Computed values

r2SCAN+rVV10 run on silver uranium bromide (AgUBr6) in No. 5 finished: VB1–VB2 splitting in the spin channel of the VBM = 0.00 eV
r2SCAN+rVV10 run on kesterite ZnCu2GeTe4, 300 K finished: third- to second-order force ratio F3/F2 in percent at classical thermal displacements = 21, percentage contribution of four-phonon processes to the scattering of heat-carrying phonons = 16, coherences' conductivity κC as a percentage of total lattice thermal conductivity = 1
DFT-r2SCAN run on Ga4SiO8 in No. 12 finished: number of 2p electrons per oxygen atom in filled states = 5.0, VBM-referenced center of mass of the occupied O 2p partial DOS = -2.88 eV
DFT-r2SCAN run on Sr3Rh8B6 in Fmmm, (010) surface, ending in Sr3Rh2 over 3 B finished: workfunction = 3.6 eV